Computed values

[GGA-PBE] NaBe4As3 [R-3m]: volume of the conventional unit cell (hexagonal axes) = 388.3 Å³, number of formula units Z = 3
[r²SCAN] MoAlGe [Fdd2]: volume of the unit cell = 358.3 Å³, number of atoms in the cell = 24, volume per atom = 14.93 Å³
[MACE-MPA-0 (machine-learned potential)] AlInN2 [P-6m2]: cell volume V = 51.95 Å³, number of atoms in the cell = 4
[r²SCAN] SrPt3Tl2 [P6/mmm]: cell volume = 130.3 Å³, number of atoms in the cell = 6, volume per atom = 21.72 Å³
[PET-OMAD-S (machine-learned potential)] Ta2ZrTiSi2 [I4mm]: cell volume V = 204.7 Å³, number of formula units Z = 2
[MACE-MPA-0 (machine-learned potential)] Cd4NiLa2Ge2 [I4/mmm]: unit-cell volume = 435.1 Å³, number of formula units Z = 2
[GGA-PBE] Zn3CdS2Te2 [P-4m2]: cell volume = 207.5 Å³, number of formula units Z = 1
[GGA-PBEsol] KAuI4 [P21/c]: cell volume V (Z = 4) = 914.1 Å³
[r²SCAN] PbAgLa2 [Fm-3m]: unit-cell volume = 483.3 Å³, number of atoms in the cell = 16, volume per atom = 30.21 Å³
[SevenNet-0 (machine-learned potential)] NiIr2La2 [C2/m]: volume of the conventional unit cell = 217.2 Å³, number of formula units Z = 2
[rev-vdW-DF2] Sn2TeO6 [P-31m]: unit-cell volume (Z = 1) = 128.1 Å³
[SCAN] D022 Pd3Ta: volume of the conventional unit cell = 119.6 Å³, number of formula units Z = 2
[r²SCAN] VGe2 [P6222]: cell volume V = 129.7 Å³, number of atoms in the cell = 9
[r²SCAN] K2PbBe2F8 [R-3m]: cell volume V (hexagonal axes) = 517.1 Å³, number of atoms in the cell = 39
[r²SCAN] Sn2Zr [P6422]: conventional cell volume (9 atoms) = 204.9 Å³
[HSE06+D3] Cd2SeS [I-42d]: cell volume = 416.6 Å³, number of formula units Z = 4, volume per atom = 26.04 Å³